DFT results

Task: estimate the r²SCAN result for La3Au2In4 in C2/m.
Answer: plasma frequency 2.29 eV, rms Fermi velocity 3.02 ×10⁵ m/s, resistivity times mean free path 31.1 ×10⁻¹⁶ Ω m², lowest plasma frequency 1.94 eV, highest plasma frequency 2.65 eV and resistivity times mean free path along best axis 23.1 ×10⁻¹⁶ Ω m²

Q: What does r²SCAN give for Pd8Ga2Se in #12?
A: The plasma frequency is 3.65 eV, the rms Fermi velocity is 4.49 ×10⁵ m/s, the resistivity times mean free path is 17.8 ×10⁻¹⁶ Ω m², the lowest plasma frequency is 2.95 eV, the highest plasma frequency is 4.52 eV and the resistivity times mean free path along best axis is 12.6 ×10⁻¹⁶ Ω m².

Q: What does r²SCAN give for Sc2MgC in #166?
A: The plasma frequency is 2.15 eV, the rms Fermi velocity is 3.14 ×10⁵ m/s, the resistivity times mean free path is 35.0 ×10⁻¹⁶ Ω m², the lowest plasma frequency is 1.38 eV, the highest plasma frequency is 2.45 eV and the resistivity times mean free path along best axis is 27.8 ×10⁻¹⁶ Ω m².

Task: estimate the r²SCAN result for Cu2TiSn in #59.
Answer: plasma frequency 3.69 eV, rms Fermi velocity 3.66 ×10⁵ m/s, resistivity times mean free path 14.0 ×10⁻¹⁶ Ω m², lowest plasma frequency 2.79 eV, highest plasma frequency 4.17 eV and resistivity times mean free path along best axis 10.9 ×10⁻¹⁶ Ω m²